Computed values

With r²SCAN, we obtain for La2SiO5 (C2/c) a lattice vibrational entropy at 50 K of 15.2 J/(mol K), a lattice vibrational entropy at 100 K of 49.6 J/(mol K), a lattice vibrational entropy at 200 K of 117.6 J/(mol K), a lattice vibrational entropy at 298 K of 172.0 J/(mol K), a lattice vibrational entropy at 600 K of 289.6 J/(mol K) and a lattice vibrational entropy at 1000 K of 385.6 J/(mol K).